Formula & Symmetry & Functional & Result \\
\hline
RuPd₃As₂ & Ibam, No. 72 & r2SCAN & real relative permittivity (n² − k²) at 633 nm 1.0; absorptive part ε_2 of the complex permittivity for 633 nm light 23 \\
CsRe(H₃PO₄)(HPO₄)₂ & P1̄, No. 2 & r2SCAN & rms displacement of O along the a axis at 298 K 0.148 angstrom; r.m.s. amplitude of vibration of oxygen parallel to the b axis at 298 K 0.160 angstrom; u_rms of O along c at 298 K 0.136 angstrom \\